formula & symmetry & case & method & remark & result \\
\hline
SrTiN$_2$ (strontium titanium nitride) & P4/nmm & $\mathrm{S_{N}}$ defect, site 2c at 0.25 0.25 0.68 & HSE06 & further charges may be stable & transition level above valence band (+1/0) 1.96 eV; transition level below conduction band (+1/0) 0.00 eV \\
SnSiSe3 & P21/c & In on Sn's site & DD-RSH-CAM & - & transition level above valence band (+1/0) 0.98 eV; transition level below conduction band (+1/0) 1.40 eV; transition level above valence band (0/-1) 1.01 eV; transition level below conduction band (0/-1) 1.38 eV \\
W$_7$MoSe$_{16}$ (tungsten molybdenum selenide) & P-6m2 & $\mathrm{H_{i}}$ defect & DD-RSH-CAM & - & transition level above valence band (+1/0) 1.16 eV; transition level below conduction band (+1/0) 0.31 eV \\
Ag$_4$O$_4$Si & P4$_2$/n & $\mathrm{V_{Ag}}$ defect & r2SCAN with HSE06 band edges & further charges may be stable & transition level above valence band (0/-1) 0.50 eV; transition level below conduction band (0/-1) 1.35 eV \\
LiTbSe$_2$ (lithium terbium selenide) & R-3m & $\mathrm{N_{Se}}$ defect & r2SCAN with HSE06 band edges & further charges may be stable; 4f levels left out & transition level above valence band (0/-1) 0.18 eV; transition level below conduction band (0/-1) 2.12 eV \\
Mg$_5$S$_4$Se & I4/mmm & $\mathrm{S_{Se}}$ defect & DD-RSH-CAM & further charges may be stable & transition level above valence band (+2/0) 0.31 eV; transition level below conduction band (+2/0) 3.80 eV \\
MgCdTe$_2$ (magnesium cadmium telluride) & P3m1 & $\mathrm{Te_{Cd}}$ defect & HSE06 & further charges may be stable & transition level above valence band (+2/+1) 0.28 eV; transition level below conduction band (+2/+1) 1.94 eV; transition level above valence band (+1/0) 0.61 eV; transition level below conduction band (+1/0) 1.61 eV; transition level above valence band (0/-2) 1.65 eV; transition level below conduction band (0/-2) 0.57 eV \\
Ba$_2$SSe & R-3m & $\mathrm{H_{i}}$ defect & HSE06 & - & transition level above valence band (+1/-1) 1.92 eV; transition level below conduction band (+1/-1) 0.98 eV \\
MgZn$_3$O$_4$ (magnesium zinc oxide) & Pmn2$_1$ & $\mathrm{V_{Zn}}$ defect, site 2a at 0 0.83 0.5 & r2SCAN with HSE06 band edges & - & transition level above valence band (-1/-2) 1.90 eV; transition level below conduction band (-1/-2) 1.31 eV \\
Sr$_3$Al$_2$As$_4$ (strontium aluminum arsenide) & C2/c & $\mathrm{C_{As}}$ defect, site 8f at 0.16 0.08 0.57 & HSE06 & further charges may be stable & transition level above valence band (0/-1) 0.18 eV; transition level below conduction band (0/-1) 1.60 eV \\
cubic O$_3$SrTi & Pm-3m & $\mathrm{Ru_{Sr}}$ defect & r2SCAN with HSE06 band edges & further charges may be stable; The perfect crystal gains by a distortion that a defect or a carrier set off in the larger supercell, so it is probably unstable at 0 K, and these numbers are for the undistorted form & transition level above valence band (+1/0) 2.22 eV; transition level below conduction band (+1/0) 1.12 eV; transition level above valence band (0/-2) 3.21 eV; transition level below conduction band (0/-2) 0.12 eV \\
beta-HgS & F-43m & Cr on Hg's site & r2SCAN+rVV10 with HSE06 band edges & further charges may be stable & transition level above valence band (+2/+1) 0.25 eV; transition level below conduction band (+2/+1) 0.14 eV \\